{"formula": "NbW", "sg": "Cmme, #67", "xc": "r2SCAN+D3(BJ)", "volume of the unit cell [Å³]": 132.7, "number of formula units Z": 4}
{"formula": "bcc Sb", "xc": "SevenNet-0 (machine-learned potential)", "unit cell volume [Å³]": 54.22, "number of atoms in the cell": 2}
{"formula": "LaAuInGa2", "sg": "C2, #5", "xc": "OFR2", "unit cell volume (10 atoms) [Å³]": 215.9, "volume per atom [Å³]": 21.59}
{"formula": "Y3C", "sg": "R-3m, #166", "xc": "r2SCAN meta-GGA", "unit cell volume (hexagonal axes, 12 atoms) [Å³]": 309.3}
{"formula": "ErAu2", "sg": "I4/mmm, #139", "xc": "r2SCAN0", "conventional cell volume [Å³]": 120.2, "number of atoms in the cell": 6}
{"formula": "Cs2TiClBr5", "sg": "I4mm, #107", "xc": "r2SCAN meta-GGA", "unit cell volume [Å³]": 620.4, "number of atoms in the cell": 18}
{"formula": "ZrReSi", "sg": "P-62m, #189", "xc": "r2SCAN meta-GGA", "unit-cell volume (Z = 3) [Å³]": 144.1}
{"formula": "Zr5C4O", "sg": "Immm, #71", "xc": "GGA-PBEsol", "volume of the unit cell [Å³]": 251.7, "number of atoms in the cell": 20}